[r2SCAN+rVV10] ScAl3N4(010) [Cm]/Ag(111) [Fm-3m] (remark: this method missed its lab check): bulk static εzz of the film material (z along the film normal) = 9.08, bulk electronic dielectric constant of the film material normal to the interface = 4.82